First-principles data

Formula & Symmetry & Functional & Volume of the conventional unit cell [Å³] & Number of atoms in the cell \\
\hline
ordered Ge0.25Si0.75Te & Pm-3m & r2SCAN+rVV10 & 196.3 & 8 \\